With rev-vdW-DF2, we obtain for Sc substituting for Zr in Mg2ZrTiN4 (P2/m) (1 in 4) (remark: doubtful: it includes the strain energy of another functional's geometry) a substitution energy of 0.85 eV.
With r²SCAN, we obtain for Mg2FeCoGe2 (#72) a plasma frequency ωp of 2.18 eV, an rms band velocity at the Fermi level of 3.40 ×10⁵ m/s, a ρλ of 37.4 ×10⁻¹⁶ Ω m², a plasma frequency along the direction where it is lowest of 1.75 eV, a largest principal plasma frequency of 2.41 eV and a ρλ along the most favorable axis of 30.1 ×10⁻¹⁶ Ω m².
Calculations on Ca3Al3SbSi2O14 (P321) with r²SCAN yield a per-axis rms displacement of Ca atoms from equilibrium at 298 K of 0.097 angstrom, a per-axis rms displacement of Al atoms from equilibrium at 298 K of 0.073 angstrom, a per-axis rms displacement of Sb atoms from equilibrium at 298 K of 0.063 angstrom, a per-axis rms displacement of Si atoms from equilibrium at 298 K of 0.073 angstrom and a per-axis rms displacement of O atoms from equilibrium at 298 K of 0.095 angstrom.
Calculations on SrCuSeF (P4/nmm) with HISS yield a lowest zone-centre optic mode frequency (negative when imaginary) of 67.23 cm^-1.
With r²SCAN, we obtain for NpPu4O10 (#87) a Np-projected spin moment magnitude from a calculation with spin-orbit coupling of 2.50 μB, a Pu-projected spin moment magnitude from a calculation with spin-orbit coupling of 3.51 μB and a net spin magnetic moment including spin–orbit interaction of 18.28 μB per formula unit.
Calculations on Zr2NiRuBi2 (#122) with r²SCAN yield a highest infrared-active longitudinal optical mode frequency of 240 cm^-1.
With r²SCAN, we obtain for Sc3Ga2 (I4/mcm) a plasma frequency ωp of 1.27 eV, an rms band velocity at the Fermi level of 2.11 ×10⁵ m/s, a ρλ of 73.8 ×10⁻¹⁶ Ω m², a plasma frequency along the direction where it is lowest of 0.88 eV, a largest principal plasma frequency of 1.80 eV and a ρλ along the most favorable axis of 39.1 ×10⁻¹⁶ Ω m².
With r²SCAN, we obtain for La2PdPtO6 (#12) a C11 of 194 GPa, a C12 of 96.8 GPa, a C13 of 108 GPa, a C22 of 239 GPa, a C23 of 171 GPa and a C33 of 276 GPa.
Calculations on CoAg4Cu3 (#6) with EAM (force field) yield a volume of 14.7 Å³ per atom.
Calculations on CuHgFeS3 (#5) with r²SCAN yield a ρ_calc of 5.63 g cm⁻³, a formation energy with respect to competing phases of 58 meV per atom and an energy of cohesion of 3.36 eV atom⁻¹.
With AM05, we obtain for the point defect Ga_Si in TiSiC2 (#156) (1 in 9) (remark: doubtful: it includes the strain energy of another functional's geometry) a substitution energy of 2.12 eV.
With r²SCAN, we obtain for MnRh6Cu (P4/mmm) an absolute value of the nuclear quadrupole coupling constant of copper of 0.754 MHz and a highest Cu NQR frequency of 0.377 MHz.
With r²SCAN, we obtain for Mn2CoPd (P4/mmm) a plasma frequency ωp of 5.30 eV, an rms band velocity at the Fermi level of 7.17 ×10⁵ m/s, a ρλ of 13.4 ×10⁻¹⁶ Ω m², a plasma frequency along the direction where it is lowest of 4.48 eV, a largest principal plasma frequency of 5.67 eV and a ρλ along the most favorable axis of 11.7 ×10⁻¹⁶ Ω m².
Calculations on Sn6SbTe3Se2 (C2/m) with r2SCAN+rVV10 yield an average Bader volume per Sn atom of 24.9 Å^3, an average Bader volume per Sb atom of 33.0 Å^3, an average Bader volume per Te atom of 36.2 Å^3 and an average Bader volume per Se atom of 30.3 Å^3.
With r2SCAN+rVV10, we obtain for GeSeS glass (atomic ratio Ge:Se:S = 31:57:12) (remark: a learned potential made the glass; this method failed its lab check; its conductivities tend to be low) a κAF at 300 K of 0.153 W/(m K) and a 300 K thermal diffusivity of 0.121 mm²/s.
With HSE12, we obtain for the point defect Lu_Ba in orthorhombic perovskite BaTiO3 (25% Lu) (remark: doubtful) a net spin magnetic moment per cell of 0.250 μB and a largest local magnetic moment (spin contribution) of 0.075 μB.